Calculated properties

When H5As3O10 (P-1) is calculated with r2SCAN+rVV10 (remark: has imaginary modes), the minimum phonon frequency (negative if imaginary) is -484 1/cm, the phonon cut-off frequency ν_max is 3528 1/cm and the highest zone-center longitudinal optical phonon frequency is 3528 1/cm.

We ran r2SCAN+rVV10 on LaSrAsO (Pmc21) (remark: has imaginary modes) and found that its minimum phonon frequency (negative if imaginary) is -13 1/cm, its phonon cut-off frequency ν_max is 428 1/cm and its highest zone-center longitudinal optical phonon frequency is 414 1/cm.

We ran r²SCAN on CsMn2P2 (I4/mmm) (remark: has imaginary modes) and found that its minimum phonon frequency (negative if imaginary) is -26 1/cm and its phonon cut-off frequency ν_max is 329 1/cm.

When (NH4)2CuCl4·2H2O (P42/mnm) is calculated with r2SCAN+rVV10 (remark: has imaginary modes), the minimum phonon frequency (negative if imaginary) is -37 1/cm, the phonon cut-off frequency ν_max is 3392 1/cm and the highest zone-center longitudinal optical phonon frequency is 3388 1/cm.

When MoGaO4F (P4/nmm) is calculated with r²SCAN (remark: has imaginary modes), the minimum phonon frequency (negative if imaginary) is -81 1/cm, the phonon cut-off frequency ν_max is 1012 1/cm and the highest zone-center longitudinal optical phonon frequency is 1007 1/cm.

When SrSe2 (Pnma) is calculated with r2SCAN+rVV10 (remark: has imaginary modes), the minimum phonon frequency (negative if imaginary) is -29 1/cm and the phonon cut-off frequency ν_max is 205 1/cm.

We ran r²SCAN on Ca2O2F5 (Cmmm) (remark: has imaginary modes) and found that its minimum phonon frequency (negative if imaginary) is -137 1/cm.

When CrP3O9 (P-6c2) is calculated with r2SCAN+U (remark: has imaginary modes), the minimum phonon frequency (negative if imaginary) is -40 1/cm and the phonon cut-off frequency ν_max is 1362 1/cm.

We ran r²SCAN on AlIn3F6 (Fm-3m) (remark: has imaginary modes) and found that its minimum phonon frequency (negative if imaginary) is -89 1/cm, its phonon cut-off frequency ν_max is 611 1/cm and its highest zone-center longitudinal optical phonon frequency is 611 1/cm.

When W2LuKO8 (C2/c) is calculated with r²SCAN (remark: has imaginary modes), the minimum phonon frequency (negative if imaginary) is -11 1/cm, the phonon cut-off frequency ν_max is 949 1/cm and the highest zone-center longitudinal optical phonon frequency is 944 1/cm.

We ran r²SCAN on AlCaCsF6 (Imma) (remark: has imaginary modes) and found that its minimum phonon frequency (negative if imaginary) is -52 1/cm, its phonon cut-off frequency ν_max is 684 1/cm and its highest zone-center longitudinal optical phonon frequency is 679 1/cm.

We ran r²SCAN on Y2SrGeN4 (Cmcm) (remark: has imaginary modes) and found that its minimum phonon frequency (negative if imaginary) is -12 1/cm, its phonon cut-off frequency ν_max is 832 1/cm and its highest zone-center longitudinal optical phonon frequency is 832 1/cm.

When CaSr3Ge2 (Ibam) is calculated with r²SCAN (remark: has imaginary modes), the minimum phonon frequency (negative if imaginary) is -24 1/cm and the phonon cut-off frequency ν_max is 234 1/cm.

We ran r2SCAN+rVV10 on Ag6TeS2 (C2/m) (remark: has imaginary modes) and found that its minimum phonon frequency (negative if imaginary) is -37 1/cm.

We ran r²SCAN on WC-type WN (remark: has imaginary modes) and found that its minimum phonon frequency (negative if imaginary) is -214 1/cm and its phonon cut-off frequency ν_max is 581 1/cm.

When Ag2TeF6 (P42/mnm) is calculated with r²SCAN (remark: has imaginary modes), the minimum phonon frequency (negative if imaginary) is -151 1/cm and the phonon cut-off frequency ν_max is 495 1/cm.

We ran r2SCAN+U on TiVO4 (Cmmm) (remark: has imaginary modes) and found that its minimum phonon frequency (negative if imaginary) is -188 1/cm and its phonon cut-off frequency ν_max is 820 1/cm.

We ran r²SCAN on Pb3NiLu5 (P63/mcm) (remark: has imaginary modes) and found that its minimum phonon frequency (negative if imaginary) is -38 1/cm and its phonon cut-off frequency ν_max is 168 1/cm.

We ran r²SCAN on YAgSn2S4 (P2/m) (remark: has imaginary modes) and found that its minimum phonon frequency (negative if imaginary) is -58 1/cm and its phonon cut-off frequency ν_max is 286 1/cm.

We ran r²SCAN on Sr(IO3)2·H2O (C2/c) (remark: has imaginary modes) and found that its minimum phonon frequency (negative if imaginary) is -26 1/cm, its phonon cut-off frequency ν_max is 3607 1/cm and its highest zone-center longitudinal optical phonon frequency is 3607 1/cm.

We ran r²SCAN on ZnGeF6 (Fm-3m) (remark: has imaginary modes) and found that its minimum phonon frequency (negative if imaginary) is -72 1/cm, its phonon cut-off frequency ν_max is 718 1/cm and its highest zone-center longitudinal optical phonon frequency is 706 1/cm.

We ran r²SCAN on Mo2S3 (P21/m) (remark: has imaginary modes) and found that its minimum phonon frequency (negative if imaginary) is -133 1/cm and its phonon cut-off frequency ν_max is 479 1/cm.

When AgBaAsS4 (I-4) is calculated with r2SCAN+rVV10 (remark: has imaginary modes), the minimum phonon frequency (negative if imaginary) is -54 1/cm, the phonon cut-off frequency ν_max is 422 1/cm and the highest zone-center longitudinal optical phonon frequency is 420 1/cm.

We ran r²SCAN on PaBaO3 (Pm-3m) (remark: has imaginary modes) and found that its minimum phonon frequency (negative if imaginary) is -164 1/cm.

We ran r²SCAN on PbBPO5 (P3121) (remark: has imaginary modes) and found that its minimum phonon frequency (negative if imaginary) is -33 1/cm, its phonon cut-off frequency ν_max is 1225 1/cm and its highest zone-center longitudinal optical phonon frequency is 1225 1/cm.